Computed values

When rhombohedral FeCr$_3$O$_6$ (space group R3) is calculated with DFT-r2SCAN, the net moment m per formula unit is 4.0 Bohr magnetons.